Simulation summary

crystal, space group, theory, result
Y6Rh5Au, Cmmm, r²SCAN, Y 4d partial density of states at the Fermi level per eV per Y atom 0.40; Rh 4d partial density of states at the Fermi level per eV per Rh atom 0.50; Au 5d partial density of states at the Fermi level per eV per Au atom 0.091
ScMgCuAg, "F4̄3m, #216", r²SCAN, Sc 3d partial density of states at the Fermi level per eV per Sc atom 1.31; Cu 3d partial density of states at the Fermi level per eV per Cu atom 0.10; Ag 4d partial density of states at the Fermi level per eV per Ag atom 0.056
Cr₃N, "C222₁, #20", r²SCAN, Cr 3d partial density of states at the Fermi level per eV per Cr atom 0.45; N 2p partial density of states at the Fermi level per eV per N atom 0.046
GdNiAl₄, "Cmcm, #63", r²SCAN, Gd 5d partial density of states at the Fermi level per eV per Gd atom 0.50; Gd 4f partial density of states at the Fermi level per eV per Gd atom 0.044; Ni 3d partial density of states at the Fermi level per eV per Ni atom 0.26; Al 3p partial density of states at the Fermi level per eV per Al atom 0.22
HfPt12In3, P4/mmm, r²SCAN, Hf 5d partial density of states at the Fermi level per eV per Hf atom 0.18; Pt 5d partial density of states at the Fermi level per eV per Pt atom 0.75; In 5s partial density of states at the Fermi level per eV per In atom 0.11; In 5p partial density of states at the Fermi level per eV per In atom 0.097
Ta₅Ga₂Sn, "I4/mcm, #140", r²SCAN, Ta 5d partial density of states at the Fermi level per eV per Ta atom 0.59; Ga 4s partial density of states at the Fermi level per eV per Ga atom 0.010; Ga 4p partial density of states at the Fermi level per eV per Ga atom 0.12; Sn 5s partial density of states at the Fermi level per eV per Sn atom 0.011; Sn 5p partial density of states at the Fermi level per eV per Sn atom 0.077
CaVB4, P6/mmm, r²SCAN, Ca 3d partial density of states at the Fermi level per eV per Ca atom 0.70; V 3d partial density of states at the Fermi level per eV per V atom 1.03; B 2p partial density of states at the Fermi level per eV per B atom 0.12
La₃Pd₂Al₉, "Immm, #71", r²SCAN, La 5d partial density of states at the Fermi level per eV per La atom 0.65; La 4f partial density of states at the Fermi level per eV per La atom 0.051; Pd 4d partial density of states at the Fermi level per eV per Pd atom 0.14; Al 3p partial density of states at the Fermi level per eV per Al atom 0.18